Computed values

## CsCl-type caesium auride
DFT-r2SCAN results
enthalpy of formation: -0.36 eV/atom

## Sc4CuAuZnAl (space group P3m1), 3 + 3 superlattice
MACE-MPA-0 (machine-learned potential) results
enthalpy of formation: -0.46 eV/atom

## Rb2In2PbSn (space group P4mm)
WC results
remark: doubtful: it includes the strain energy of another functional's geometry
enthalpy of formation: -0.22 eV/atom

## cubic Gd3ScC (space group Pm-3m, No. 221)
DFT-r2SCAN results
enthalpy of formation: -0.08 eV/atom